Calculated properties

Formula, Symmetry, Method, Remark, Result
InZn2Ag, Cm, r2SCAN, -, formation energy 0.06 eV/atom
tetragonal GeO2(100) covered by β-MoTe2(001), -, r2SCAN+rVV10, -, shortest distance across 3.06 Å; interface dipole -1.00 eV
Al3Pt2Sc2Ge, Cm, r2SCAN, -, formation energy -1.00 eV/atom
CsMgTlCl6, P312, r2SCAN, doubtful, hole mass (harmonic mean over directions) 8.552 m_e